Calculated properties

| formula | symmetry | theory | result |
|---|---|---|---|
| elpasolite cesium sodium yttrium fluoride | Fm-3m | r²SCAN | volume of the conventional unit cell (Z = 4) 735.6 Å³ |
| Ga2 N4 Ni1 Zr1 | P-3m1 | r²SCAN | cell volume (Z = 1) 100.6 Å³ |
| Ga2 Nb1 Os4 Ta3 | R-3m | r²SCAN | cell volume (hexagonal axes) 465.6 Å³; number of atoms in the cell 30; volume per atom 15.52 Å³ |
| La1 O1 Pb1 | P4/nmm | r²SCAN | unit cell volume (6 atoms) 145.6 Å³ |
| LiCeAgSe3 | P21/m | r²SCAN | unit cell volume 263.8 Å³; number of atoms in the cell 12 |
| Ca4 Pb1 Sn1 | P4/mmm | r²SCAN | unit-cell volume 216.5 Å³; number of formula units Z 1 |
| 8H-zinc sulfide | - | r²SCAN | unit cell volume 313.3 Å³; number of formula units Z 8 |
| Ca4 Pd3 Zn1 | Pmm2 | r²SCAN | unit cell volume (8 atoms) 192.7 Å³ |